DFT results

Calculations on Hf4NbC5 (space group R-3m) with r2SCAN yield a bulk modulus of 259 GPa.
Calculations on Pd15Sn4Ti (space group P4/mmm) with r2SCAN yield a field gradient Vzz (Ti) of 0.61 ×10²¹ V/m², a field gradient's asymmetry (Ti) of 0.00, a quadrupole coupling size (Ti) of 3.62 MHz and a highest NQR line (Ti) of 0.776 MHz.
Calculations on ErPPd (space group Pnma) with r2SCAN yield a field gradient Vzz (P) of 5.03 ×10²¹ V/m² and a field gradient's asymmetry (P) of 0.34.
With r²SCAN+rVV10, we obtain for the cubic KCl(100)/cubic Ge(100) interface a work of separation of 0.255 J/m², a shortest distance across of 2.54 Å and an interface dipole of -1.24 eV.
Calculations on a substitutional Re impurity at the Mo site in MoSSe (space group P-6m2) (1d (1/3, 2/3, z) with z = 0.5, growth limit where the defect's ΔHf is lowest) with r²SCAN+rVV10 with HSE06 band edges (remark: further charges may be stable) yield a formation energy with Fermi level in mid gap of 0.15 eV.
With r2SCAN, we obtain for the Cu2Zn3(100) surface (space group Fdd2) (6.5 Å slab) (remark: doubtful: the cells may differ in a second way, such as a distortion that only some of them made, so their differences needn't come from the stated change) a surface energy of 1.05 J/m².
Calculations on Ca2Ge3Pt (space group P6/mmm) with r2SCAN yield a field gradient Vzz (Ge) of -5.32 ×10²¹ V/m², a quadrupole coupling size (Ge) of 25.2 MHz and a highest NQR line (Ge) of 4.04 MHz.
With mBEEF, we obtain for Cs2F6Pt (space group Fm-3m) a theoretical band gap of 3.31 eV.
Calculations on Nb5V2 (space group I4/mmm) with r2SCAN yield a bulk modulus of 146 GPa.
Calculations on hole carriers in AlGaMgSe4 (space group I-4) with HSE06 with spin–orbit coupling yield a highest power factor over relaxation time (300 K) of 15 ×10¹⁰ W/(m K² s), a highest power factor over relaxation time (600 K) of 34 ×10¹⁰ W/(m K² s) and a highest power factor over relaxation time (900 K) of 43 ×10¹⁰ W/(m K² s).
With SCAN, we obtain for kosmochlor (CrNaO6Si2) a formation energy of -2.82 eV per atom.
Calculations on Al2InKTe4 (space group I422) with HSE06 yield a theoretical least direct gap of 2.68 eV and a theoretical band gap with spin-orbit coupling of 2.42 eV.
Calculations on Sc5NpN6 (space group C2/m) with HSE06 yield a theoretical band gap of 0.00 eV.
Calculations on Ba2Zn2SiGa (space group P-6m2) with HSEsol yield a theoretical band gap of 0.00 eV.
Calculations on HfMg2O6Sn (space group R3) with r²SCAN+U+rVV10 yield a density of 6.57 g/cm³.
With r2SCAN, we obtain for Cr5Ta3N4 (space group P4mm) a mean Bader charge (Cr) of 0.39 e, a mean Bader charge (Ta) of 1.68 e and a mean Bader charge (N) of -1.75 e.
Calculations on Cl5CuMnTl (space group C2/c) with r²SCAN+U+rVV10 yield a volume of 24.9 Å³ per atom.
With HSE06, we obtain for Cd2S2Te3Zn3 (space group R3m) a theoretical smallest direct gap of 0.953 eV.
With r²SCAN with HSE06's shift, we obtain for a-Ge25Si25Te28Se22 (at.%) (remark: a learned potential made the glass) a refractive index at 1550 nm of 3.253.
With r²SCAN+rVV10, we obtain for C20H12CuN2O4 (space group C2/c) a distance to the next valence band of its spin of 0.00 eV and a distance to the valence top of the other spin of 0.45 eV.
With r2SCAN, we obtain for Ba7Sr6 (space group Cm) a volume of 63.5 Å³ per atom.
With r²SCAN+U, we obtain for Al2PuCmO6 (space group Cm) a mean Bader basin volume (Al) of 3.0 Å³, a mean Bader basin volume (Pu) of 16.3 Å³, a mean Bader basin volume (Cm) of 15.7 Å³ and a mean Bader basin volume (O) of 11.3 Å³.
Calculations on an AlY/a-ZrO2 stack with r2SCAN (remark: a learned potential made the glass) yield a work function of the parted electrode of 3.00 eV and a unrelaxed work of separation of 3.59 J/m².
With r²SCAN with HSE06 band edges, we obtain for a S vacancy in chalcopyrite AlCuS2 (space group I-42d) a transition level above valence band (+2/0) of 0.56 eV, a transition level below conduction band (+2/0) of 2.59 eV, a transition level above valence band (0/-1) of 2.23 eV and a transition level below conduction band (0/-1) of 0.93 eV.